First-principles data

| crystal | symmetry | system | functional | remark | result |
|---|---|---|---|---|---|
| Al(111) on LiPb(01-12) | - | - | r²SCAN+rVV10 | - | work of separation 1.26 J/m²; shortest distance across 2.94 Å; contact potential 0.292 eV |
| SnIn2K2Se6 | C2/m, #12 | - | r²SCAN+rVV10 | - | computed least direct gap with spin-orbit coupling 1.51 eV |
| La4Si2O7Se3 | I41/amd, #141 | lanthanum vacancy (VLa), Wyckoff position 16h (0, 0.01, 0.33) | r²SCAN with HSE06 band edges | further charges may be stable | emission width at 300 K (electron capture at charge -2) 0.43 eV |
| Bi(01-12)/1L TiS3 contact | - | - | r²SCAN+rVV10 | - | unrelaxed work of separation 0.388 J/m²; spacing 3.375 Å; work function of the contact 4.168 eV; change of vacuum level on adding the sheet 0.812 eV |
| cubic Pt3Zr | - | - | DFT-r2SCAN | - | plasma frequency 2.37 eV; rms Fermi velocity 5.46 ×10⁵ m/s; resistivity times mean free path 61.8 ×10⁻¹⁶ Ω m² |
| Zn4CoSc5 | P4/mmm, #123 | - | DFT-r2SCAN | - | plasma frequency 3.98 eV; rms Fermi velocity 4.15 ×10⁵ m/s; resistivity times mean free path 13.6 ×10⁻¹⁶ Ω m²; lowest plasma frequency 3.29 eV; highest plasma frequency 4.29 eV; resistivity times mean free path along best axis 12.1 ×10⁻¹⁶ Ω m² |
| Rb2SeI2Cl4 | I4/m, #87 | - | r²SCAN+rVV10 | - | hole mass (in the ab plane) 1.9 m_e; hole mass (along c) 1.2 m_e |
| InCdAsS | R3m, #160 | yttrium at the cadmium position (YCd) | r²SCAN+rVV10 with HSE06 band edges | - | transition level above valence band (+1/0) 0.91 eV; transition level below conduction band (+1/0) 0.01 eV |
| FeZr3Sc3Sb2 | P-62m, #189 | - | r²SCAN + spin-orbit coupling | - | spin magnetisation 0.08 T |
| Y3In2Al | Cmmm | - | DFT-r2SCAN | - | field gradient Vzz (In) -0.38 ×10²¹ V/m²; field gradient's asymmetry (In) 0.44; quadrupole coupling size (In) 7.16 MHz; highest NQR line (In) 1.17 MHz; field gradient Vzz (Al) -0.32 ×10²¹ V/m²; field gradient's asymmetry (Al) 0.27 |
| FrEuCl3 | I4/mcm | - | r²SCAN+rVV10 | - | mean electron mass 0.37 m_e |
| PaLiICl4 | C2/m, #12 | - | r²SCAN+rVV10 | - | energy above hull 67 meV/atom; cohesive energy 4.15 eV/atom; density 4.08 g/cm³; formation energy with spin-orbit coupling -1.971 eV/atom |
| CoTbSi2(131) surface | Cmcm, #63 | - | DFT-r2SCAN | on (131), nearest to Co | barrier to splitting adsorbed NH3 in r2SCAN 0.74 eV; transition-state energy for splitting NH3 in r2SCAN -0.31 eV; energy of NH3's fragments side by side in r2SCAN -1.47 eV |
| MgO | Fm-3m, #225 | boron–fluorine complex (BMg–FO) | DFT-HSE06 | B_Mg–F_O can rearrange into a lower defect | binding energy (positive if they attract) (Fermi level at the valence band's top) 0.36 eV; binding energy (positive if they attract) (Fermi level at mid-gap) 0.36 eV; binding energy (positive if they attract) (between neutral defects) 1.85 eV |
| LaCuSb2 | P4/nmm | - | PBEsol + spin-orbit coupling | - | plasma energy 4.5 eV; root mean square Fermi speed 0.77 ×10⁶ m/s; coupling weighted logarithmic mean phonon energy 9.6 meV; coupling weighted root mean square phonon energy 12 meV; lambda times mean square phonon energy 54 meV²; phonon energy below which half of lambda lies 12 meV |
| PtNdSi | I41md, #109 | - | DFT-r2SCAN | - | bulk modulus 124 GPa |